When LaSbOSe2 (P2/c) is calculated with DFT (r2SCAN), the total magnetic moment is 0.00 μB per formula unit.
We ran r²SCAN+rVV10 on vacancy-ordered double perovskite Cs2ZrBr6 and found that its net magnetic moment is 0.00 μB/formula unit.
When AgNiPd2O6 (C2/m) is calculated with r²SCAN+U, the net magnetic moment is 1.0 μB per formula unit.
We ran DFT (r2SCAN) on ScCo4Ge6 (I-42m) and found that its total magnetization is 0.00 μB per formula unit.
We ran r²SCAN+rVV10 on SrAl4Te7 (Pmn21) and found that its net moment per formula unit is 0.00 μB.
We ran DFT-PBEsol on IrCo3Ni2 (Amm2) and found that its magnetic moment per formula unit is 6.63 μB.
When ZnMnSeTe (Pm) is calculated with DFT-PBE, the total magnetic moment per formula unit is 0.00 μB.
When Hf4S5 (I4/mmm) is calculated with r²SCAN+rVV10, the net moment is 0.00 μB/formula unit.